DFT results

- SrMgAu2Sn (I-4m2, No. 119): r2SCAN volume of the unit cell (10 atoms) 241.5 Å³
- RbMg2Hg2As3 (Pmmm, No. 47): PBEsol cell volume V (8 atoms) 205.3 Å³
- NiZn2Al (P21/m, No. 11): r2SCAN cell volume V 435.8 Å³, number of atoms in the cell 32
- Mg2Zn2Si4P3N5 (P1, No. 1): PBE volume of the conventional unit cell (Z = 1) 221.7 Å³